Simulation summary

Sc5Mg4 (space group I4/mmm) | r2SCAN meta-GGA | bulk modulus B0: 48 GPa
Mg4La3Sc (space group P4/mmm) | DFT (PBEsol) | bulk modulus B0: 39 GPa
SrY2TiN4 (space group Cmcm) | r2SCAN meta-GGA | bulk modulus B0: 133 GPa
Au2O(TeO3)2 (space group Pba2) | r2SCAN+rVV10 | bulk modulus B0: 44 GPa